Calculated properties

[r2SCAN meta-GGA] CsNbB2O6 (Pmn2_1): calculated Eg^dir = 3.99 eV
[r2SCAN+rVV10] K3NdAc2Te6 (C2/m) (remark: 4f levels left out): calculated Eg^dir = 2.04 eV, calculated Eg^SOC = 1.64 eV, calculated smallest same-k valence-to-conduction gap with SOC = 1.76 eV
[r2SCAN meta-GGA] LaBiO3 (C2/c): calculated Eg^dir = 3.56 eV, calculated Eg^SOC = 3.44 eV
[GW (G₀W₀@r2SCAN)] SrNb2O4 (Pbcm): calculated Eg^dir = 2.18 eV, Z_VBM = 0.75, QP weight at the CBM = 0.79, calculated Eg^SOC = 1.85 eV, calculated smallest same-k valence-to-conduction gap with SOC = 2.18 eV
[r2SCAN+rVV10] La5AgSe8 (I-4): calculated Eg^dir = 1.94 eV
[HSE06 hybrid DFT] Rb2HfO3 (Cmcm): calculated Eg^dir = 5.08 eV, calculated Eg^SOC = 5.04 eV
[HSE06 hybrid DFT] AgPdIrF6 (P4_2nm): calculated Eg^dir = 1.61 eV
[HSE06 hybrid DFT] Ga4SiO8 (C2/m): calculated Eg^dir = 4.62 eV, calculated Eg^SOC = 4.60 eV
[G₀W₀@r2SCAN, plus r2SCAN's shift by spin-orbit coupling] ScSI (Pmmn), on the r2SCAN+rVV10 structure: calculated Eg^dir = 3.32 eV
[HSE06 hybrid DFT] NaW2O5(AsO4) (P2_12_12_1): calculated Eg^dir = 3.24 eV, calculated Eg^SOC = 3.23 eV, calculated smallest same-k valence-to-conduction gap with SOC = 3.23 eV
[GW (G₀W₀@r2SCAN)] Sr4Sn3O10 (I4/mmm): calculated Eg^dir = 4.76 eV, Z_VBM = 0.78, QP weight at the CBM = 0.84, calculated Eg^SOC = 4.23 eV, calculated smallest same-k valence-to-conduction gap with SOC = 4.75 eV
[HSE06 hybrid DFT] cobalt(III) phosphate (CoPO4) (Pca2_1): calculated Eg^dir = 3.05 eV
[r2SCAN meta-GGA] C5A3 (pentacalcium trialuminate): calculated Eg^dir = 4.99 eV
[HSE06 hybrid DFT] CsLaSnI6 (P312): calculated Eg^dir = 3.44 eV, calculated Eg^SOC = 3.19 eV, calculated smallest same-k valence-to-conduction gap with SOC = 3.20 eV
[HSE06 hybrid DFT] KMgRhF6 (Imma): calculated Eg^dir = 3.81 eV, calculated Eg^SOC = 3.74 eV
[HSE06 hybrid DFT] LaYO2(O2) (Cm): calculated Eg^dir = 5.55 eV, mass density = 5.75 g/cm³, energy relative to the most stable decomposition products = 43 meV per atom